DFT results

We ran DFT (r2SCAN) on a (100)-oriented surface of Ca3Hg2 (space group P4/mbm) and found that its γ_surf is 0.66 J/m2.

We ran r2SCAN+rVV10 on a (40-41)-oriented surface of NF3 (space group R3m) and found that its γ_surf is 0.09 J/m2.

When a (101)-oriented surface of TiNi2Pt10Zn3 (space group P4/mmm) is calculated with DFT (r2SCAN), the γ_surf is 1.77 J/m2.

We ran hybrid DFT (HSE06) on the (11-20) surface of SnGe3 (space group R-3) (10.3 Å film) (remark: doubtful: it includes the strain energy of another functional's geometry) and found that its γ_surf is 0.66 J/m2.

When a (10-10)-oriented surface of 2H-SiC (space group P63mc) (SiC termination above SiC) is calculated with DFT (r2SCAN), the γ_surf is 2.61 J/m2. When SiC (hexagonal, P63mc) is measured, the mean surface energy is 3 J/m².

We ran DFT (r2SCAN) on a (110)-oriented surface of LaRuSi3 (space group I4mm) and found that its γ_surf is 1.36 J/m2.

We ran DFT (PBEsol) on a (100)-oriented surface of CaPdAlSi2 (space group I-4m2) (8.1 Å film) and found that its γ_surf is 1.25 J/m2.

We ran DFT (r2SCAN) on a (001)-oriented surface of Mo2B2O9 (space group C2) and found that its γ_surf is 0.14 J/m2.

When a (116)-oriented surface of Mo2Tc (space group I4/mmm) is calculated with r2SCAN+rVV10, the γ_surf is 3.35 J/m2.

When a (010)-oriented surface of MgPtGa2 (space group Cmcm) is calculated with DFT (r2SCAN), the γ_surf is 1.11 J/m2.

We ran DFT (r2SCAN) on a (010)-oriented surface of Nb2Te3 (space group P21/m) (5.4 Å film) and found that its γ_surf is 0.50 J/m2.

We ran r2SCAN+rVV10 on a (4-3-11)-oriented surface of S (space group R-3) and found that its γ_surf is 0.19 J/m2.

We ran DFT (r2SCAN) on a (001)-oriented surface of Magnéli phase V6O11 (O termination above O and 2 V) and found that its γ_surf is 1.09 J/m2.

We ran DFT (r2SCAN) on the (010) surface of Mg2WO5 (space group Cmcm) and found that its γ_surf is 0.75 J/m2.

When a (101)-oriented surface of PtS (space group P42/mmc) is calculated with r2SCAN+rVV10, the γ_surf is 1.15 J/m2.

We ran r2SCAN+rVV10 on a (111)-oriented surface of Ba2HgSn (space group Fm-3m) and found that its γ_surf is 0.57 J/m2.

When a (110)-oriented surface of Lu3RhO6 (space group Ia-3) is calculated with r2SCAN+rVV10, the γ_surf is 1.75 J/m2.

When a (100)-oriented surface of PbLu2S4 (space group Pnma) is calculated with DFT (r2SCAN), the γ_surf is 0.46 J/m2.

We ran r2SCAN+rVV10 on a (110)-oriented surface of FeNiZn2 (space group P4/mmm) (3.7 Å film) and found that its γ_surf is 2.00 J/m2.

When a (131)-oriented surface of YZnGa2 (space group Cmcm) is calculated with DFT (r2SCAN), the γ_surf is 1.06 J/m2.

We ran DFT (r2SCAN) on a (100)-oriented surface of Hf2Zr2Os2PdPtSb4 (space group C2) and found that its γ_surf is 2.02 J/m2.

When the (311) surface of ScNiIn (space group Pmma) (no spin) is calculated with DFT (r2SCAN), the γ_surf is 1.31 J/m2.

We ran r2SCAN+rVV10 on the (10-11) surface of ZrNbMn4 (space group R3m) and found that its γ_surf is 2.22 J/m2.

When a (010)-oriented surface of CrF5 (space group Pbcm) (2 F termination above F and Cr) is calculated with r2SCAN+U+rVV10, the γ_surf is 0.13 J/m2.

When a (100)-oriented surface of BiGeSe (space group C2/m) is calculated with r2SCAN+rVV10, the γ_surf is 0.20 J/m2.

When a (11-2)-oriented surface of Ga2S5 (space group C2/m) is calculated with r2SCAN+rVV10 (remark: perhaps lowered by a distortion), the γ_surf is 0.19 J/m2.

When a (101)-oriented surface of Mg5Ag2Sb4 (space group P-42m) is calculated with DFT (r2SCAN), the γ_surf is 0.46 J/m2.

When the (011) surface of CrFeAs2 (space group Pnnm) is calculated with DFT (r2SCAN) (remark: perhaps lowered by a distortion), the γ_surf is 1.10 J/m2.

When a (01-15)-oriented surface of Ti5Al2C3 MAX phase is calculated with DFT (r2SCAN), the γ_surf is 2.24 J/m2.

When a (01-12)-oriented surface of MgBeBN (space group P-3m1) is calculated with DFT (r2SCAN), the γ_surf is 1.50 J/m2.

When a (100)-oriented surface of Y4Ge3 (space group I-43d) is calculated with DFT (r2SCAN), the γ_surf is 1.27 J/m2.

When a (010)-oriented surface of NiSbO2 (space group C2221) (8.4 Å film) is calculated with DFT (PBEsol), the γ_surf is 1.23 J/m2.